Calculated properties

r2SCAN+rVV10 gives Li2SeI6 (R-3, rhombohedral) a unit cell volume (hexagonal axes) of 888.3 Å³ and a number of atoms in the cell of 27. SevenNet-l3i5 (machine-learned potential) gives Pd6NiAg2Sn3 (C2/m) a unit cell volume (Z = 2) of 402.2 Å³. MACE-MPA-0+D3(BJ) (machine-learned potential) gives Sc2WN4 (Fddd, orthorhombic) a unit cell volume of 720.8 Å³, a number of formula units Z of 8 and a volume per atom of 12.87 Å³. rev-vdW-DF2 gives Bi3SbAs4Se4 (Cm, monoclinic) a unit cell volume (24 atoms) of 661.6 Å³.